Simulation summary

Formula & Space group & Theory & Result \\
\hline
BaMg$_2$F$_8$ & C2/m & r²SCAN & mean Ba Bader volume 22.0 Å3; mean Mg Bader volume 4.6 Å3; mean F Bader volume 12.9 Å3 \\
SrBi2SnS6 & R3 & r2SCAN+rVV10 & mean Sr Bader volume 19.1 Å3; mean Bi Bader volume 23.0 Å3; mean Sn Bader volume 15.0 Å3; mean S Bader volume 30.7 Å3 \\
Nb6RuIn & Pm-3 & r²SCAN & mean Nb Bader volume 16.6 Å3; mean Ru Bader volume 21.7 Å3; mean In Bader volume 20.5 Å3 \\
Am(CN2)Cl & P21/m & r²SCAN & mean Am Bader volume 18.2 Å3; mean C Bader volume 5.4 Å3; mean N Bader volume 14.0 Å3; mean Cl Bader volume 23.7 Å3 \\
C$_6$H$_6$FeN$_3$O$_2$S & P$\bar{1}$ & r2SCAN+rVV10 & mean Fe Bader volume 10.9 Å3; mean C Bader volume 10.1 Å3; mean O Bader volume 16.2 Å3; mean N Bader volume 13.5 Å3; mean H Bader volume 6.3 Å3; mean S Bader volume 24.2 Å3 \\
bixbyite Ni$_2$O$_3$ & - & r2SCAN+U & mean Ni Bader volume 7.9 Å3; mean O Bader volume 10.5 Å3 \\
Bi25O38 & P1 & r²SCAN & mean Bi Bader volume 21.0 Å3; mean O Bader volume 14.9 Å3 \\
Pa$_2$MoSi$_2$ & P4/mbm & r²SCAN & mean Pa Bader volume 21.2 Å3; mean Mo Bader volume 19.9 Å3; mean Si Bader volume 17.7 Å3 \\